Simulation summary

## KCo(HCO2)3 (potassium cobalt formate) [C2/c]
r²SCAN+U results
bulk modulus: 30 GPa

## VFe2NiPt [P2/c], 2 + 2 superlattice
MACE-MPA-0 (machine-learned potential) results
bulk modulus: 183 GPa

## Ta3RuN4 [P-3m1]
PET-MAD-S 1.6 (machine-learned potential) results
bulk modulus: 299 GPa

## CsRbNa2Zr2O6 [Amm2]
MACE-MPA-0 (machine-learned potential) results
bulk modulus: 46 GPa

## K2Mn(SO4)F3 [P21/c]
r²SCAN+U results
bulk modulus: 33 GPa

## BaLaZn10 [Pmmm]
r2SCAN meta-GGA results
bulk modulus: 67 GPa

## Ca3Pt [Cmcm]
r²SCAN+rVV10 results
bulk modulus: 30 GPa

## Hg2Si3O8 [P21/c]
r2SCAN meta-GGA results
bulk modulus: 23 GPa